Nd₂NiSb₄ (P4̄m2) was studied in DFT-r2SCAN, where its e-ph-limited resistivity at 300 K, minimised over current direction equals 22.74 μΩ-cm.
KAg3Al2 (Cmcm) was studied in DFT-r2SCAN, where its e-ph-limited resistivity at 300 K, minimised over current direction equals 14.87 μΩ-cm.
ScAlGe (Cmcm) was studied in DFT-r2SCAN, where its e-ph-limited resistivity at 300 K, minimised over current direction equals 16.03 μΩ-cm, its ratio of the largest to the smallest principal resistivity equals 1.89, its phonon-limited resistivity at 77 K from the Ziman formula (r2SCAN) equals 2.41 μΩ-cm, its r2SCAN phonon-limited TCR at 300 K equals 0.381 % per K, its Drude relaxation time at 300 K (r2SCAN) equals 14.3 fs and its r2SCAN plasma frequency equals 4.07 eV.